DFT results

According to r2SCAN, Al8Mg3La (P3m1) has a compression modulus of 68 GPa. According to r2SCAN, Sn2AuS (R-3m) has an elastic shear modulus of 23.6 GPa, a Young's modulus of 63.2 GPa, a Poisson ratio (ν) of 0.34, a theoretical density of 8.46 g cm⁻³, a bulk modulus B of 63.9 GPa and a universal anisotropic index of 1.8.